Simulation summary

La₃PtCu [C2/m] was studied in r2SCAN meta-GGA, where its total spin moment per formula unit equals 0.62 μB.
Within r2SCAN meta-GGA, CsPtPb₄ [I4/mcm] is found to have a total magnetic moment of 0.00 μB per formula unit.
Within r2SCAN meta-GGA, Pd3Pb [Pm-3m] is found to have a net magnetic moment of 0.00 μB/formula unit.
ScNiB₄ [I4/mmm] was studied in r2SCAN meta-GGA, where its net moment per formula unit equals 0.00 μB.
Within RPBE, Mn₃Ge [Pm3̄m] (remark: other calculations of this phase find no net moment) is found to have a total spin moment of 6.24 μB per formula unit.
Hf₄CrN₄ [I4/m] was studied in r2SCAN meta-GGA (remark: another spin order may be lower), where its net magnetic moment equals 1.54 μB per formula unit.
beta-uranium sesquinitride was studied in DFT-LDA, where its magnetic moment equals 2.78 μB per formula unit.
Within r2SCAN meta-GGA, NaSrCaGeN₃ [C2/m] is found to have a net magnetic moment of 0.00 μB per formula unit.
MnMg₄S₅ [P3m1] was studied in DFT (PBE) (remark: another spin order may be lower), where its total magnetic moment equals 5.0 μB/formula unit.
Within r2SCAN meta-GGA, La₂Hg₃O₆ [R3̄c] is found to have a total spin moment of 0.00 μB per formula unit.
Within r2SCAN meta-GGA, VCr₂Si₆ [C222] is found to have a magnetic moment of 0.97 μB per formula unit.
Fe₅Co₃Ni₆ [Cm] was studied in DFT (PBEsol) (remark: another spin order may be lower), where its total magnetic moment equals 21.15 μB per formula unit.
MgInSb [F4̄3m] was studied in r2SCAN meta-GGA, where its magnetic moment equals 0.00 μB per formula unit.
Within r2SCAN meta-GGA, Sc₄P₃S [Cmmm] is found to have a net magnetic moment of 0.00 μB/formula unit.
Within r2SCAN meta-GGA, FeAl [P6/mmm] is found to have a total magnetic moment per formula unit of 0.00 μB.
Within r2SCAN meta-GGA, Sr₂ZnSeO₆ [R3̄] is found to have a net moment of 0.00 μB/formula unit.